{"formula": "Ir0.492Cu0.508", "sg": "Fm-3m, cubic", "case": "random solid solution", "xc": "r2SCAN", "mixing energy per atom (ΔE_mix) [meV atom⁻¹]": 109.5, "symmetric Margules parameter W [eV per shared site]": 0.438, "crystallographic density Dx [g/cm3]": 16.14, "(V − V_Vegard)/V_Vegard [%]": 2.4}